Computed values

compound  symmetry  system  functional  remark  result  lab value
RaSbO2I  Cmcm  -  r2SCAN+rVV10 shifted to the HSE06 gap  -  refractive index at long wavelengths 2.06; electronic permittivity 4.24; refractive index at 589 nm 2.12; birefringence at long wavelengths 0.089; birefringence at 589 nm 0.095; Abbe number 23  -
CaPdP<sub>2</sub>O<sub>7</sub>  Imma, #74  Cl<sub>O</sub> defect, Wyckoff 16j, x = 0.22, y = 0.14, z = 0.44  r2SCAN with HSE06 band edges  -  zero phonon line (electron capture at charge +1) 1.34 eV; relaxation energy (electron capture at charge +1) 0.65 eV; classical barrier to nonradiative capture (electron capture at charge +1) 0.18 eV; emission peak if radiative (electron capture at charge +1) 0.69 eV  -
Pb8Zn(BO3)6  R-3  at 300 K  r2SCAN  -  lattice thermal conductivity within one 100 nm grain (a) 0.73 W/(m K); lattice thermal conductivity within one 100 nm grain (b) 0.73 W/(m K); lattice thermal conductivity within one 100 nm grain (c) 0.58 W/(m K)  -
GdNa3Br3Cl3  R3  -  r2SCAN+rVV10  -  mean Bader charge (Na) 0.88 e; mean Bader charge (Gd) 2.07 e; mean Bader charge (Br) -0.77 e; mean Bader charge (Cl) -0.80 e  -
Mn<sub>2</sub>AgAl<sub>3</sub>  P4/mmm, #123  -  PBEsol  -  density of states within about 0.2 eV of the Fermi level 0.511 states/eV per atom; spin polarisation near the Fermi level -29.90 %; shear modulus (Hill average) 58.53 GPa; Young's modulus (Hill average) 152.6 GPa; elastic constant C11 266.1 GPa; elastic constant C12 51.70 GPa  -
La<sub>2</sub>BiNF  I-4m2, #119  -  r2SCAN  -  reflectance (450 nm) 26 %; reflectance (550 nm) 17 %; reflectance (633 nm) 17 %; reflectance (650 nm) 19 %  -
Na3Y3(BO3)4  P63mc  -  r2SCAN  -  mean Bader charge (Na) 0.89 e; mean Bader charge (Y) 2.28 e; mean Bader charge (B) 2.41 e; mean Bader charge (O) -1.60 e  -
Cs<sub>3</sub>Cr<sub>2</sub>Cl<sub>9</sub>  P6<sub>3</sub>/mmc, #194  -  r2SCAN+U+rVV10  -  energy above hull 0.0 meV/atom; density 3.47 g/cm³  -
LaPdBi  F-43m, #216  -  r2SCAN+SOC  The undoped crystal's own electrons and holes change the coefficient by 10 μV/K or more up to 10¹⁸ per cm³ at 300 K, up to 10¹⁹ at 600 K and up to 10²⁰ at 900 K, and the second set's often at heavier doping and lower temperature too. Those values, of which some even have their sign reversed, hang on the gap, and on giving electrons and holes the same relaxation time. HSE06 gives these bands a gap of 0.24 eV  undoped carriers of each sign (300 K) 9.2e+17 per cm³; undoped carriers of each sign (600 K) 1.2e+19 per cm³; undoped carriers of each sign (900 K) 3.8e+19 per cm³  -
NiCu  Pmma, #51  -  r2SCAN  -  nearest neighbours (Ni–Ni) 2.46 Å; nearest neighbours (Ni–Cu) 2.47 Å  -
BaCu2O4  I41/a  -  r2SCAN0  -  calculated band gap 3.1 eV  -
P6<sub>3</sub>/mmc MnTe(10-12) covered by I4<sub>1</sub>/amd YSi<sub>2</sub>(103)  -  -  r2SCAN+rVV10  -  shortest distance across 2.61 Å; interface dipole -0.0393 eV  -
SrPt2Zn2  I4/mmm  -  r2SCAN  -  states at the Fermi level per eV per atom of its element (Sr 4d) 0.30; states at the Fermi level per eV per atom of its element (Pt 5d) 0.12; states at the Fermi level per eV per atom of its element (Zn 3d) 0.007  -
KVO2(IO3)2  P21/c  -  r2SCAN  -  electron mass (along b) 1.9 m_e; electron mass (at 4° from c) 14 m_e  -
CuIn<sub>5</sub>S<sub>8</sub>  C2, #5  600 K  r2SCAN  -  cubic forces at classical thermal displacements percent of harmonic 28; four phonon percent of heat carrying phonons scattering 25; tunnelling percent of conductivity 7  -
Y<sub>4</sub>Mg<sub>3</sub>In  R-3m, #166  -  r2SCAN  -  interband ε2 (0.5 eV) 39; interband ε2 (0.75 eV) 19; interband ε2 (1 eV) 20; interband ε2 (1.25 eV) 23; interband ε2 (1.5 eV) 23; interband ε2 (2 eV) 18  -
Cs<sub>2</sub>NiRh<sub>2</sub>Se<sub>4</sub>  Fmmm, #69  -  r2SCAN+rVV10  -  energy above hull 17 meV/atom; cohesive energy 3.96 eV/atom; density 5.76 g/cm³  -
cotunnite-type stannous chloride  -  -  HSE06  -  calculated least direct gap 4.16 eV  band gap = 3.9 eV
LaY<sub>2</sub>Rh<sub>9</sub>  R-3m, #166  -  r2SCAN  -  bulk modulus 174 GPa  -
calcium triphosphide (CaP<sub>3</sub>)  P-1, #2  (010) facet, terminated by Ca over 2 P  r2SCAN  -  tensile surface stress averaged over directions -0.8 N/m  -
Sr<sub>4</sub>BiSbN  Cmcm, #63  -  r2SCAN+rVV10  -  plasma frequency 2.13 eV; rms Fermi velocity 3.28 ×10⁵ m/s; resistivity times mean free path 37.7 ×10⁻¹⁶ Ω m²; lowest plasma frequency 1.61 eV; highest plasma frequency 2.37 eV; resistivity times mean free path along best axis 30.8 ×10⁻¹⁶ Ω m²  -
Y<sub>2</sub>ScZrO<sub>5</sub>N  P-6m2, #187  -  r2SCAN  -  shear modulus 77 GPa; Young's modulus 200 GPa  -
Cu<sub>5</sub>V<sub>2</sub>O<sub>10</sub>  P-1, #2  -  r2SCAN+U  -  density 4.69 g/cm³; energy above competing phases 23 meV/atom  Cu5V2O10 (stoiberite, P21/c): density = 4.96 g/cm³ (calculated from X-ray cell)
PuBrF  P4/nmm, #129  -  r2SCAN+U  -  volume 22 Å³ per atom  -
La<sub>4</sub>Ir<sub>2</sub>F  Fd-3m, #227  -  r2SCAN  -  net spin moment (with spin-orbit coupling) 0.83 μB per formula unit  -
layered perovskite NaYTiO<sub>4</sub>  Pbcm, #57  p-type carriers  HSE06+SOC  -  highest power factor over relaxation time (300 K) 5.9 ×10¹⁰ W/(m K² s); highest power factor over relaxation time (600 K) 13 ×10¹⁰ W/(m K² s); highest power factor over relaxation time (900 K) 23 ×10¹⁰ W/(m K² s)  -
YSc<sub>5</sub>Ni<sub>6</sub>  Cmmm, #65  -  r2SCAN  -  nearest neighbours (Sc–Ni) 2.68 Å; nearest neighbours (Y–Ni) 2.82 Å  -
In<sub>2</sub>F<sub>3</sub>  C2/m, #12  -  r2SCAN  -  mean on site force constant (In) 123 N/m; mean on site force constant (F) 72 N/m  -
Bi<sub>5</sub>SbS<sub>3</sub>Te<sub>6</sub>  Cm, #8  -  PET-OMAD-S+D3(BJ) (machine-learned potential)  without LO-TO splitting  highest zone-center phonon frequency 216 cm⁻¹  -
amorphous Ti48Lu40Zr12 oxide  -  -  r2SCAN+rVV10  a learned potential made the glass  Cahill-Pohl minimum thermal conductivity at 300 K 0.96 W/(m K); Cahill-Pohl minimum thermal conductivity at high temperature 1.1 W/(m K); longitudinal speed of sound 4.99 km/s; transverse speed of sound 2.65 km/s  -
BaLaSi<sub>4</sub>N<sub>7</sub>  P6<sub>3</sub>mc, #186  -  r2SCAN  -  quadrupole coupling size (La) 23.4 MHz; highest NQR line (La) 5.02 MHz  -
P-3m1 La2O3(0001) on P-3m1 CaMg2As2(0001)  -  -  r2SCAN+rVV10 with HSE06 band edges  -  valence offset (film less substrate) -2.88 eV; conduction offset (film less substrate) 0.551 eV  -